Calculated properties

PBEsol predicts that Sc2CoNiZn2 (Pmma, no. 51) has a cell volume of 173.3 Å³, a number of formula units Z of 2 and a volume per atom of 14.44 Å³.